When LaWBO6 (P21) is calculated with r2SCAN, the unit cell volume (Z = 2) is 230.9 Å³.
When Cs3LuV2O8 (P21/m, No. 11) is calculated with r2SCAN, the unit cell volume (Z = 2) is 525.6 Å³.
When LaPbAlTiO6 (F-43m) is calculated with LDA, the unit cell volume is 442.6 Å³ and the number of formula units Z is 4.
We ran r2SCAN+U on Tl2NpO2F4 (C2/m) and found that its unit cell volume is 321.1 Å³ and its number of atoms in the cell is 18.
We ran r2SCAN+rVV10 on MgBe4Se5 (P21, No. 4) and found that its unit cell volume (20 atoms) is 372.8 Å³.
We ran r2SCAN on MgNb2Rh2 (P4/mbm, No. 127) and found that its unit cell volume is 170.0 Å³, its number of formula units Z is 2 and its volume per atom is 17.00 Å³.
When orthorhombic dicalcium silicide is calculated with HSE06, the unit cell volume is 332.8 Å³ and the number of atoms in the cell is 12.
We ran r2SCAN on K2FeH7 (Imm2, No. 44) and found that its unit cell volume (Z = 2) is 267.0 Å³.
When C6H21BN3P (Cc, No. 9) is calculated with r2SCAN+rVV10, the unit cell volume (Z = 4) is 1034 Å³.
We ran WC on Ru2MoNi (P2/m, No. 10) and found that its unit cell volume (4 atoms) is 53.78 Å³ and its volume per atom is 13.45 Å³.
When Cd2SnSiAs4 (I-4, No. 82) is calculated with r2SCANh, the unit cell volume is 414.1 Å³ and the number of formula units Z is 2.
We ran vdW-DF3-opt2 on TaPd3 (P63/mmc, No. 194) and found that its unit cell volume (Z = 2) is 122.0 Å³ and its volume per atom is 15.26 Å³.